| crystal | method | cell volume [Å³] | number of atoms in the cell |
|---|---|---|---|
| chalcopyrite AlCuSe2 | HSE06 hybrid DFT | 350.9 | 16 |